Q: What does DFT-r2SCAN give for Nb₄NiP (niobium nickel phosphide) [P4/mcc, tetragonal]?
A: The superconducting temperature at other mu star (0.10) is 3.2 K and the superconducting temperature at other mu star (0.16) is 1.1 K.

Task: estimate the DFT-r2SCAN result for Er4YAl15 [R-3m].
Answer: resistivity at 300 K (a) 20 μΩ cm and resistivity at 300 K (c) 16 μΩ cm

Task: estimate the r2SCAN+U+rVV10 result for CrBr₃ (chromium bromide) [R3̄, rhombohedral] (300 K).
Answer: cubic forces at classical thermal displacements percent of harmonic 17, four phonon percent of heat carrying phonons scattering 8 and tunnelling percent of conductivity 2

Task: estimate the BEEF-vdW result for the Ti-Cd-Mg compound TiCdMg₂ [P4/mmm, tetragonal].
Answer: density of states within about 0.2 eV of the Fermi level 1.081 states/eV per atom and mean Fermi velocity 2.829 10⁵ m/s

Task: estimate the DFT-r2SCAN result for the La-Mg-Cu compound La₅MgCu₄ [P4/mmm, tetragonal].
Answer: plasma frequency 4.26 eV, rms Fermi velocity 4.58 ×10⁵ m/s, resistivity times mean free path 13.6 ×10⁻¹⁶ Ω m², lowest plasma frequency 3.65 eV, highest plasma frequency 4.53 eV and resistivity times mean free path along best axis 11.9 ×10⁻¹⁶ Ω m²

Q: What does DFT-r2SCAN give for Cl substituting for I in Cs2ThI6 [P-3m1] (1 in 18)?
A: The substitution energy is -0.97 eV.

Task: estimate the DFT-r2SCAN result for InTaSe₂ (indium tantalum selenide) [P6̄m2, hexagonal].
Answer: electrons per atom (filled shells, In 5s) 1.4, band centre from the Fermi level (filled shells, In 5s) -4.46 eV, electrons per atom (filled shells, In 5p) 1.5, electrons per atom (filled shells, Ta 5d) 4.0, band centre from the Fermi level (filled shells, Ta 5d) -2.81 eV and electrons per atom (filled shells, Se 4p) 4.4

Task: estimate the DFT-HSE06 result for a complex of a Ga self-interstitial and C substituting for O in β-Ga₂O₃ [C2/m, monoclinic] (remark: C_O–Ga_i(+7) may not be converged).
Answer: net spin moment (charge +7) 0 μB